DFT results

Crystal, Space group, Functional, Remark, Result
Rb2TiTeO6, #225, r²SCAN+rVV10, -, magnetic moment 0.00 μB per formula unit
Co3AgC, Pm-3m, r²SCAN, another spin order may be lower, magnetic moment per formula unit 4.93 μB
BaMnUO6, P312, r²SCAN+U, -, net moment per formula unit 3.00 μB
Ni5AsSe2, #139, r²SCAN, the magnetic order is undecided, total magnetic moment 0.58 μB/formula unit
SrY2RhO6 (strontium yttrium rhodium oxide), #14, r²SCAN, -, net magnetic moment 0.00 μB per formula unit
Mg-Au-Ga compound MgAuGa, #189, r²SCAN, -, magnetic moment 0.00 μB per formula unit
AgRu2(P2O7)2, #2, r²SCAN, -, net magnetic moment 3.00 μB per formula unit
VW2NbS8 (vanadium tungsten niobium sulfide), #25, PBE, other calculations of this phase find no net moment, net moment per formula unit 1.36 μB
CsCuCdS2 (cesium copper cadmium sulfide), #119, r²SCAN+rVV10, -, magnetic moment per formula unit 0.00 μB
BaMn3V4O12, P1, PBE+U, another spin order may be lower, total spin moment per formula unit 19.0 μB
SrInGaO4 (strontium indium gallium oxide), #62, r²SCAN, -, total spin moment 0.00 μB per formula unit
Li-Mg-In compound Li2MgIn, #225, r²SCAN, -, magnetic moment 0.00 μB/formula unit
Rh-Ni-Cu compound Rh4NiCu5, #156, HSE06, another spin order may be lower, magnetic moment 1.82 μB/formula unit
Np2SnGe2, P4/mbm, r²SCAN, -, magnetic moment 0.00 μB/formula unit
CeAuOS, Cmme, HSE06, another spin order may be lower, net magnetic moment 1.00 μB per formula unit
Nb3Si (niobium silicide), #221, r²SCAN, -, net moment 0.00 μB/formula unit
AgTaS2 (silver tantalum sulfide), #194, r²SCAN+rVV10, -, net magnetic moment 0.00 μB per formula unit
Rh-Ni-Cu compound Rh3Ni3Cu, #8, r²SCAN, another spin order may be lower, net magnetic moment 4.68 μB/formula unit
MnFePtNi9, Amm2, LDA, another spin order may be lower, magnetic moment 11.19 μB per formula unit
KZnN (potassium zinc nitride), #129, r²SCAN+rVV10, -, net magnetic moment 0.00 μB/formula unit
CsInNpF6 (cesium indium neptunium fluoride), #149, r²SCAN+U, -, total spin moment 3.00 μB per formula unit
Ta2Sb4O11, P-1, r²SCAN, -, total spin moment 0.00 μB per formula unit
NaCuTe (sodium copper telluride), #129, PBE, -, net magnetic moment 0.00 μB per formula unit
Li-Mg-Pt-Sn compound LiMgPtSn, #216, PBE, -, total magnetic moment 0.00 μB per formula unit